r²SCAN gives jacutingaite (HgPt2Se3) a volume of the unit cell of 258.2 Å³, a number of formula units Z of 2 and a volume per atom of 21.52 Å³.

SevenNet-0 (machine-learned potential) predicts that CoFe8Mn4Ni [C2, #5] has a volume of the unit cell (28 atoms) of 301.7 Å³.

r²SCAN predicts that AlInO3 [R-3, #148] has a volume of the unit cell (hexagonal axes, 30 atoms) of 314.7 Å³.

HSE12 predicts that Mg6NiO8 [Fm-3m, #225] has a volume of the unit cell of 571.6 Å³ and a number of formula units Z of 4.

optB86b-vdW gives Mg2O3Sr [Immm, #71] a volume of the unit cell (Z = 2) of 147.7 Å³.

r²SCAN gives Ce2Os6B [Fm-3m] a volume of the unit cell (Z = 4) of 562.0 Å³.

r²SCAN predicts that AsB5N2P2 [Cm, #8] has a volume of the unit cell (Z = 2) of 190.8 Å³ and a volume per atom of 9.541 Å³.

r²SCAN gives transjordanite (Ni2P) a volume of the unit cell of 98.01 Å³, a number of formula units Z of 3 and a volume per atom of 10.89 Å³.

rSCAN gives AsCaH [P21/m, #11] a volume of the unit cell (6 atoms) of 114.5 Å³.

r2SCAN+rVV10 predicts that FIPb [I4/mmm, #139] has a volume of the unit cell (Z = 4) of 358.6 Å³ and a volume per atom of 29.88 Å³.

PBE+U predicts that B3Eu4O10Pr [Cm, #8] has a volume of the unit cell (36 atoms) of 534.6 Å³.

GGA-PBEsol gives Hg4ZnSe5 [R3m] a volume of the unit cell (hexagonal axes) of 826.3 Å³ and a number of formula units Z of 3.

r²SCAN predicts that ordered Sc0.5Al2.5BN4 [P3m1, #156] has a volume of the unit cell of 156.9 Å³, a number of atoms in the cell of 16 and a volume per atom of 9.808 Å³.

r2SCAN+D3(BJ)-ATM gives AgCa8Pd3 [P422, #89] a volume of the unit cell of 334.6 Å³ and a number of atoms in the cell of 12.

r²SCAN predicts that N2NdPaSe [I4mm, #107] has a volume of the unit cell of 192.1 Å³ and a number of atoms in the cell of 10.

optB88-vdW predicts that CuHfPdSi2 [I-4m2, #119] has a volume of the unit cell (Z = 2) of 151.2 Å³ and a volume per atom of 15.12 Å³.